DFT results

We ran r2SCAN+rVV10 on Rb3Pm2DyTe6 in C2/m and found that its splitting of the top two valence bands is 0.00 eV.
When the point defect Li_i in Li8Nb2O9 in P-1 is calculated with DFT-HSE06 (remark: further charges may be stable), the (+1/0) defect level above the top of the valence band is 4.49 eV and the (+1/0) defect level below the bottom of the conduction band is 0.45 eV.
When Sr2Au3In4 in P-62m is calculated with r2SCAN, for the best-conducting or the mean polarisation, the lowest plasmon energy ħω_p (highest-conductivity or averaged polarization) is 11.02 eV.
We ran MS-B86bl on CoPd2Ni9 in P4/mmm (remark: doubtful: it includes the strain energy of another functional's geometry) and found that its ΔH_f is 0.0 eV atom⁻¹.